Computed values

Calculations on InGa2AlSbAs3 (Cm) with DFT-PBE yield a unit cell volume of 425.0 Å³, a number of formula units Z of 2 and a volume per atom of 26.56 Å³.
Calculations on BiPtS3 (P21/m) with r²SCAN+rVV10 yield a unit cell volume of 444.4 Å³, a number of atoms in the cell of 20 and a volume per atom of 22.22 Å³.
With GFN1-xTB (tight binding), we obtain for indium gallium aluminum phosphide (InGa₂Al₃P₆) (Pmm2) a cell volume (Z = 1) of 269.4 Å³ and a volume per atom of 22.45 Å³.
With DFT-r2SCAN, we obtain for Cs2TlMg2F7 (I4/mmm) a unit cell volume of 392.2 Å³ and a number of atoms in the cell of 24.
With r²SCAN+U+rVV10, we obtain for palladium vanadium oxide (PdV₂O₆) (C2/c) a unit cell volume of 489.2 Å³ and a number of formula units Z of 4.
Calculations on β-tin(IV) nitride with DFT-PBEsol yield a cell volume of 232.0 Å³ and a number of formula units Z of 2.
Calculations on lithium iridium fluoride (LiIrF₆) (R3̄) with DFT-r2SCAN yield a volume of the conventional unit cell (hexagonal axes) of 294.7 Å³, a number of atoms in the cell of 24 and a volume per atom of 12.28 Å³.
Calculations on cobalt nickel silicide (CoNiSi) (Pnma) with DFT-r2SCAN yield a cell volume of 127.7 Å³, a number of formula units Z of 4 and a volume per atom of 10.64 Å³.
Calculations on AgNO₃·H₂O (C2) with DFT-r2SCAN yield a unit-cell volume (Z = 4) of 388.2 Å³.
Calculations on barium lead ytterbium oxide (Ba₂PbYbO₆) (P1̄) with DFT-r2SCAN yield a unit cell volume of 155.7 Å³ and a number of atoms in the cell of 10.
Calculations on Cs2Pt3S2Se2 (Fmm2) with DFT-PBEsol yield a cell volume of 989.2 Å³, a number of formula units Z of 4 and a volume per atom of 27.48 Å³.
With DFT-HSE06, we obtain for Sc(OCN)(OH)₂ (Cc) a volume of the unit cell (Z = 4) of 405.8 Å³.
With r²SCAN+rVV10, we obtain for NaSrTeF (P4/nmm) a cell volume V (Z = 2) of 194.9 Å³ and a volume per atom of 24.36 Å³.
With DFT (LDA), we obtain for calcium magnesium telluride (Ca₂MgTe₃) (Immm) a unit cell volume (Z = 2) of 341.6 Å³.
Calculations on intermetallic TiNbMoRu (F4̄3m) with SevenNet-0 (machine-learned potential) yield a unit cell volume of 253.8 Å³, a number of formula units Z of 4 and a volume per atom of 15.86 Å³.
Calculations on intermetallic AlW₄Mo₅ (P4/mmm) with DFT-PBEsol yield a volume of the unit cell (Z = 1) of 154.4 Å³.
Calculations on Mg₇Si₄O₁₄(OH)₂ (C2) with r²SCAN+D3 yield a cell volume of 533.0 Å³ and a number of formula units Z of 2.
Calculations on Nd2Bi3SbO8I2 (I4mm) with DFT-PBEsol yield a unit cell volume (32 atoms) of 582.0 Å³ and a volume per atom of 18.19 Å³.
Calculations on CsHgNO₃Cl₂ (P6₃/mmc) with DFT-HSE06 (remark: doubtful: it relaxed to a cell whose proportions differ from the given one's by over 8%) yield a cell volume V (Z = 2) of 380.9 Å³.
With DFT-r2SCAN, we obtain for Sr2H3(NH2) (Imm2) a unit-cell volume (16 atoms) of 295.7 Å³.
Calculations on calcium gold oxide (CaAu₂O₃) (Pccm) with DFT-r2SCAN yield a cell volume (12 atoms) of 172.0 Å³.
Calculations on potassium aluminate (KAlO₂) (P6₃/mmc) with DFT-PBEsol yield a unit-cell volume of 89.18 Å³, a number of atoms in the cell of 8 and a volume per atom of 11.15 Å³.
With DFT-PBEsol, we obtain for Nb2S5 (I4/mmm) a volume of the unit cell of 469.4 Å³, a number of atoms in the cell of 14 and a volume per atom of 33.53 Å³.
With DFT-r2SCAN, we obtain for barium gallium silicide (Ba₂GaSi) (Amm2) (remark: doubtful: two programs disagree under PBEsol) a volume of the conventional unit cell (Z = 2) of 270.0 Å³ and a volume per atom of 33.75 Å³.
With DFT-PBEsol, we obtain for titania (TiO₂) (P3₂21) a cell volume of 176.9 Å³ and a number of formula units Z of 3.
Calculations on zinc cadmium selenide (Zn₃CdSe₄) (P4̄3m) with DFT-PBEsol yield a cell volume of 190.2 Å³ and a number of formula units Z of 1.
With r²SCAN+U+rVV10, we obtain for rubidium manganese iron chloride (RbMnFeCl₆) (F4̄3m) a unit cell volume of 931.7 Å³, a number of atoms in the cell of 36 and a volume per atom of 25.88 Å³.
With DFT-r2SCAN, we obtain for scandium orthophosphate (ScPO₄) (Cmcm) a unit cell volume of 282.7 Å³ and a number of formula units Z of 4.
Calculations on Mg₂Zn₂S₃Se (Pmm2) with DFT-r2SCAN yield a unit cell volume of 174.7 Å³ and a number of atoms in the cell of 8.
Calculations on intermetallic Pt₂AgCu₄ (R3m) with PET-MAD-S 1.6 (machine-learned potential) yield a conventional cell volume (hexagonal axes, 21 atoms) of 286.2 Å³.
Calculations on gallium aluminum nitride (GaAl₃N₄) (I4̄2m) with DFT-r2SCAN yield a unit-cell volume (16 atoms) of 170.5 Å³.
Calculations on BZO (BaZrO₃) (R3̄c) with PET-OMAD-S (machine-learned potential) yield a unit cell volume (hexagonal axes, Z = 6) of 438.5 Å³.